Computed values

1. rhombohedral Sn₄PtNi₂ (R3̄m): DFT (r2SCAN) unit cell volume (hexagonal axes) 401.3 Å³, number of formula units Z 3
2. rhombohedral Sc₂F₃Br₃ (R3): vdW-DF-cx unit cell volume (hexagonal axes) 531.0 Å³, number of formula units Z 3
3. hexagonal VTi₂C (P6₃/mmc): vdW-DF-cx unit cell volume (Z = 2) 104.2 Å³
4. tetragonal ZnPtC₄N₄ (P4₂/mcm): r2SCAN+rVV10 unit cell volume (20 atoms) 378.4 Å³, volume per atom 18.92 Å³
5. tetragonal CdMgSi₂P₄ (I4̄): DFT (PBEsol) unit cell volume (16 atoms) 333.5 Å³
6. rhombohedral Mg₂YB₆ (R3̄m): DFT (PBEsol) unit cell volume (hexagonal axes) 280.6 Å³, number of formula units Z 3
7. cubic AlNiMoNb (F4̄3m): hybrid DFT (HSE06) unit cell volume (Z = 4) 233.6 Å³
8. tetragonal FePd (P4/mmm): DFT (PBEsol) unit cell volume (6 atoms) 78.33 Å³, volume per atom 13.06 Å³